| Crystal | Space group | System | Functional | Result |
|---|---|---|---|---|
| PbGe$_{3}$O$_{8}$ | Cmmm | constrained to the SnGe$_{3}$O$_{8}$ lattice | DFT-r2SCAN | mean distance to the nearest neighbour 1.893 Å; mean distance from the Pb site to its 6 nearest neighbours 2.087 Å |
| CaAg8In4 | I4/mmm | - | DFT-r2SCAN | width of hyperbolic range 0.00 eV; mean interband ε2 from 800 to 2500 nm 45 |